| Crystal | Space group | Theory | Result |
|---|---|---|---|
| Cu2Ga2SeTe3 | C2 | HSE06 | unit-cell volume (16 atoms) 419.4 Å³ |
| W3Ta | Ama2 | PBEsol | unit-cell volume 261.9 Å³; number of formula units Z 4 |
| Sc2InAl2N5 | C2/m | rev-vdW-DF2 | unit-cell volume (20 atoms) 211.7 Å³ |
| CuAl2NSe2 | I-4m2 | MS-B86bl | unit-cell volume (Z = 2) 207.1 Å³ |
| WMoFeB2 | Cmmm | SevenNet-l3i5 (machine-learned potential) | unit-cell volume (Z = 4) 210.5 Å³ |
| copper(I) dicyanamide | Pnma | r2SCAN | unit-cell volume 326.6 Å³; number of formula units Z 4 |
| As2OSeS | P1 | rVV10 | unit-cell volume 220.1 Å³; number of formula units Z 2 |
| Ta3WCo2 | Fmm2 | EAM (force field) | unit-cell volume 367.3 Å³; number of atoms in the cell 24 |
| tetragonal triiron boride | I-4 | r2SCAN | unit-cell volume 316.2 Å³; number of formula units Z 8 |
| CaBi(PO4)Cl2 | C2 | r2SCAN+rVV10 | unit-cell volume 632.2 Å³; number of atoms in the cell 36 |
| KCu3O4 | P4/mmm | r2SCAN+U | unit-cell volume (8 atoms) 115.4 Å³ |
| FeCoNi2 | P-3m1 | SevenNet-0 (machine-learned potential) | unit-cell volume 43.12 Å³; number of atoms in the cell 4 |